Calculated properties

Calculations on Cs2Pd3S4 (space group Fmmm) with r²SCAN+rVV10 yield an energy above hull of 0.0 meV/atom, a cohesive energy of 3.92 eV/atom and a density of 5.08 g/cm³. Experiment gives Cs2Pd3S4 (C2/m) a density of 5.07 g/cm³ (X-ray).

With r2SCAN meta-GGA, we obtain for Rb<sub>2</sub>NpNb<sub>3</sub>O<sub>12</sub> (space group R-3m, rhombohedral) an energy above hull of 49 meV/atom, a cohesive energy of 6.02 eV/atom, a density of 4.92 g/cm³ and a formation energy with spin-orbit coupling of -2.757 eV/atom.

With r2SCAN meta-GGA, we obtain for Bi<sub>10</sub>Mo<sub>3</sub>O<sub>24</sub> (space group C2, monoclinic) an energy above hull of 0.0 meV/atom, a cohesive energy of 4.54 eV/atom, a density of 7.87 g/cm³ and a formation energy with spin-orbit coupling of -1.502 eV/atom.

Calculations on Fr<sub>2</sub>Pu<sub>2</sub>O<sub>7</sub> (space group C2/m, monoclinic) with r2SCAN meta-GGA yield an energy above hull of 0.0 meV/atom, a density of 7.93 g/cm³ and a formation energy with spin-orbit coupling of -2.636 eV/atom.

Calculations on CsGdSeS (space group P6<sub>3</sub>mc, hexagonal) with r²SCAN+rVV10 yield an energy above hull of 4 meV/atom, a cohesive energy of 4.78 eV/atom and a density of 5.40 g/cm³.

Calculations on CsCmSiS<sub>4</sub> (space group Pnma, orthorhombic) with r²SCAN+rVV10 yield an energy above hull of 6 meV/atom, a cohesive energy of 4.78 eV/atom, a density of 4.75 g/cm³, a net moment of 0.00 μB per formula unit and a formation energy with spin-orbit coupling of -1.624 eV/atom.

With r²SCAN+rVV10, we obtain for K<sub>4</sub>Ta<sub>2</sub>S<sub>11</sub> (space group P-1, triclinic) an energy above hull of 0.0 meV/atom, a cohesive energy of 4.28 eV/atom, a density of 3.26 g/cm³ and a formation energy with spin-orbit coupling of -1.093 eV/atom.

With r2SCAN meta-GGA, we obtain for Cs<sub>2</sub>PtH<sub>6</sub> (space group Fm-3m, cubic) an energy above hull of 0.0 meV/atom, a cohesive energy of 2.82 eV/atom, a density of 4.29 g/cm³ and a formation energy with spin-orbit coupling of -0.479 eV/atom.

Calculations on KAgPuCl<sub>5</sub> (space group C2/c, monoclinic) with r²SCAN+rVV10 yield an energy above hull of 83 meV/atom, a cohesive energy of 3.74 eV/atom, a density of 3.98 g/cm³ and a formation energy with spin-orbit coupling of -1.928 eV/atom.

With r²SCAN+rVV10, we obtain for ordered In0.25Ga0.25Al0.5Cl2 (space group P-3m1) an energy above hull of 76 meV/atom, a cohesive energy of 3.48 eV/atom and a density of 2.16 g/cm³.

Calculations on Tl<sub>5</sub>Ti<sub>2</sub>Cl<sub>12</sub> (space group C2, monoclinic) with r²SCAN+U+rVV10 yield an energy above hull of 103 meV/atom, a density of 4.84 g/cm³ and a formation energy with spin-orbit coupling of -1.368 eV/atom.

Calculations on LiInTeS (space group Cc) with r²SCAN+rVV10 yield an energy above hull of 19 meV/atom, a cohesive energy of 3.38 eV/atom, a density of 4.30 g/cm³ and a formation energy with spin-orbit coupling of -0.914 eV/atom.

With r²SCAN+rVV10, we obtain for Cs<sub>2</sub>Ti<sub>2</sub>S<sub>9</sub> (space group R3, rhombohedral) an energy above hull of 4 meV/atom, a cohesive energy of 4.16 eV/atom and a density of 3.09 g/cm³.